First-principles data

NaSb [P21/c] was studied in r2SCAN, where its magnetic moment equals 0.00 μB/formula unit.